Calculated properties

* CHfSnTi (No. 164): r2SCAN ⟨ε_2^inter⟩ (800–2500 nm) 24
* Cs5HI4 (I4): HSE06 computed VBM–CBM gap 4.1 eV
* SrYAgTe2Se (Cmcm): r²SCAN+rVV10 shifted to the HSE06 gap computed absorption onset relative to the band gap 0.45 eV, direct absorption edge (α = 10 μm⁻¹) 2.84 eV, direct absorption coefficient at 589 nm 1.8 per μm, theoretical maximum power conversion efficiency of a 0.5 μm thick solar cell from direct absorption 16.3 %
* GaPtSr (No. 198): BEEF-vdW ΔH_f -0.8 eV atom⁻¹
* GeO6TeZn (No. 149): r2SCAN Zn root mean square displacement (1D RMSD) at 298 K 0.087 Å, Ge root mean square displacement (1D RMSD) at 298 K 0.062 Å, Te root mean square displacement (1D RMSD) at 298 K 0.056 Å, O root mean square displacement (1D RMSD) at 298 K 0.072 Å
* AgAlZr2 (No. 139): r2SCAN ΔH_f -0.2 eV atom⁻¹
* ordered RbHg0.5Zn0.5F3 (No. 225): r2SCAN ⟨q_Bader⟩(Rb) 0.91 e, ⟨q_Bader⟩(Hg) 1.31 e, ⟨q_Bader⟩(Zn) 1.52 e, ⟨q_Bader⟩(F) -0.78 e
* Fe3Pt (121) (No. 71): r2SCAN work function 4.2 eV